Calculated properties

Calculations on CsCu3S2 (P-3m1) with r²SCAN and r²SCAN+rVV10 yield an optical permittivity ε_opt of 5.01, an ε_ion of 1.45, a n of 2.24, an optical anisotropy Δn of 0.512, a reflectivity below the band gap of 0.146 and a clamped-ion polarisability of 21.5 Å³ per formula unit. Calculations on rhombohedral Ba3In4O9 (No. 155) with r2SCAN meta-GGA (remark: has imaginary modes) yield an optical permittivity ε_opt of 4.31, a n of 2.07, an optical anisotropy Δn of 0.048, a reflectivity below the band gap of 0.122, a clamped-ion polarisability of 30.9 Å³ per formula unit and a highest longitudinal-optic (LO) polar mode frequency of 678 cm⁻¹. With r2SCAN meta-GGA, we obtain for monoclinic Ca2AgSbO6 (No. 11) an optical permittivity ε_opt of 6.42, an ε_ion of 8.30, a n of 2.53, an optical anisotropy Δn of 0.875, a reflectivity below the band gap of 0.188 and a clamped-ion polarisability of 19.6 Å³ per formula unit. With r2SCAN meta-GGA, we obtain for Ag2ScInS4 (I-4) an optical permittivity ε_opt of 6.01, an ε_ion of 3.11, a n of 2.45, an optical anisotropy Δn of 0.009, a reflectivity below the band gap of 0.177 and a clamped-ion polarisability of 29.1 Å³ per formula unit. Calculations on P2-NaCoO2 (P63/mmc) with r²SCAN+U yield an optical permittivity ε_opt of 4.86, an ε_ion of 3.10, a n of 2.21, an optical anisotropy Δn of 0.589, a reflectivity below the band gap of 0.141 and a clamped-ion polarisability of 5.03 Å³ per formula unit. Calculations on rhombohedral RbErO2 (No. 166) with r2SCAN meta-GGA yield an optical permittivity ε_opt of 3.45, an ε_ion of 10.6, a n of 1.86, an optical anisotropy Δn of 0.094, a reflectivity below the band gap of 0.090 and a clamped-ion polarisability of 7.12 Å³ per formula unit. With HSE06 hybrid DFT, we obtain for orthorhombic Mg3Fe2O7 (No. 36) an optical permittivity ε_opt of 6.97, a n of 2.64, an optical anisotropy Δn of 0.286, a reflectivity below the band gap of 0.203 and a clamped-ion polarisability of 18.6 Å³ per formula unit. Calculations on eulytite (bismuth orthosilicate) with r²SCANh yield an optical permittivity ε_opt of 3.75. With r2SCAN meta-GGA, we obtain for PrSF (P4/nmm) an optical permittivity ε_opt of 5.31, an ε_ion of 9.56, a n of 2.30, an optical anisotropy Δn of 0.263, a reflectivity below the band gap of 0.156 and a clamped-ion polarisability of 7.80 Å³ per formula unit. Experimentally, PrSF (P4/nmm) has a refractive index of 2.1 (tetragonal, PbFCl type, least principal value, immersion). With HSE06 hybrid DFT, we obtain for olivine LiScGeO4 an optical permittivity ε_opt of 3.29, a n of 1.81, an optical anisotropy Δn of 0.029, a reflectivity below the band gap of 0.084 and a clamped-ion polarisability of 8.18 Å³ per formula unit. Calculations on cubic MnCr2Se4 (No. 227) with r²SCAN and HSE06 yield an optical permittivity ε_opt of 8.77, an ε_ion of 2.00, a n of 2.96, an optical anisotropy Δn of 0.000, a reflectivity below the band gap of 0.245 and a clamped-ion polarisability of 26.1 Å³ per formula unit. With HSE06 hybrid DFT, we obtain for triclinic ferrous pyrophosphate (No. 2) an optical permittivity ε_opt of 2.99, a n of 1.73, an optical anisotropy Δn of 0.030, a reflectivity below the band gap of 0.072 and a clamped-ion polarisability of 11.7 Å³ per formula unit. Calculations on monoclinic YAl7N8 (No. 8) with r2SCAN meta-GGA yield an optical permittivity ε_opt of 4.62, an ε_ion of 4.71, a n of 2.15, an optical anisotropy Δn of 0.024, a reflectivity below the band gap of 0.133 and a clamped-ion polarisability of 23.6 Å³ per formula unit. With HSE06 hybrid DFT, we obtain for monoclinic MgZnSe2 (No. 8) an optical permittivity ε_opt of 5.04, a n of 2.25, an optical anisotropy Δn of 0.026, a reflectivity below the band gap of 0.147 and a clamped-ion polarisability of 13.3 Å³ per formula unit. Calculations on CaPdIrO6 (P-31c) with HSE06 hybrid DFT yield an optical permittivity ε_opt of 7.33, a n of 2.71, an optical anisotropy Δn of 0.964, a reflectivity below the band gap of 0.212 and a clamped-ion polarisability of 18.7 Å³ per formula unit. Calculations on hexagonal strontium hydroxychloride (No. 186) with HSE06 hybrid DFT yield an optical permittivity ε_opt of 2.57, a n of 1.60, an optical anisotropy Δn of 0.011, a reflectivity below the band gap of 0.054 and a clamped-ion polarisability of 6.10 Å³ per formula unit. With HSE06 hybrid DFT, we obtain for monoclinic Na3Y(BO3)2 (No. 14) an optical permittivity ε_opt of 2.56, a n of 1.60, an optical anisotropy Δn of 0.029, a reflectivity below the band gap of 0.053 and a clamped-ion polarisability of 11.8 Å³ per formula unit. With r2SCAN meta-GGA, we obtain for rhombohedral BaMg2V2O8 (No. 148) an optical permittivity ε_opt of 3.52, an ε_ion of 6.84, a n of 1.88, an optical anisotropy Δn of 0.007, a reflectivity below the band gap of 0.093 and a clamped-ion polarisability of 18.2 Å³ per formula unit. Calculations on monoclinic SnNS (No. 14) with HSE06 hybrid DFT yield an optical permittivity ε_opt of 7.65, a n of 2.77, an optical anisotropy Δn of 1.332, a reflectivity below the band gap of 0.220 and a clamped-ion polarisability of 12.3 Å³ per formula unit. Calculations on trigonal CoSnTeO6 (No. 163) with r²SCAN+U and HSE06 yield an optical permittivity ε_opt of 3.86, an ε_ion of 6.57, a n of 1.96, an optical anisotropy Δn of 0.150, a reflectivity below the band gap of 0.106 and a clamped-ion polarisability of 12.2 Å³ per formula unit. Calculations on hexagonal W3MoSe2S6 (No. 187) with HSE06 hybrid DFT yield an optical permittivity ε_opt of 10.9, a n of 3.30, an optical anisotropy Δn of 1.343, a reflectivity below the band gap of 0.286 and a clamped-ion polarisability of 41.1 Å³ per formula unit. With HSE06 hybrid DFT, we obtain for raspite (PbWO4) (P21/c) an optical permittivity ε_opt of 4.44, a n of 2.11, an optical anisotropy Δn of 0.050, a reflectivity below the band gap of 0.127 and a clamped-ion polarisability of 11.6 Å³ per formula unit. When it is measured, the refractive index is 2.27 (raspite, at 589 nm). When PbWO4 (I41/a) is measured, the electronic permittivity is 4.3 (single crystal, in the basal plane, 293 K, infrared reflectivity oscillator fit). When PbWO4 (stolzite, I41/a) is measured, the size of the birefringence is 0.08 (at 589 nm). Calculations on Sr2CoWO6 (C2/m) with HSE06 hybrid DFT yield an optical permittivity ε_opt of 4.39, a n of 2.09, an optical anisotropy Δn of 0.013, a reflectivity below the band gap of 0.125 and a clamped-ion polarisability of 15.8 Å³ per formula unit. With HSE06 hybrid DFT, we obtain for monoclinic Bi14O16(SeO4)5 (No. 5) an optical permittivity ε_opt of 4.62, a n of 2.15, an optical anisotropy Δn of 0.084, a reflectivity below the band gap of 0.133 and a clamped-ion polarisability of 107 Å³ per formula unit.